First-principles data

- hexagonal Sc4CuC2Bi (#187): r2SCAN net spin moment (with spin-orbit coupling) 0.74 μB per formula unit